Pd$_{2}$MnSc (111) (space group P4/mmm) by DFT-r2SCAN => vacuum work function 3.63 eV
PtRhTe4 (space group P2/m), (100) surface, ending in 2 Te over PtRh by r2SCAN+rVV10 => vacuum work function 5.09 eV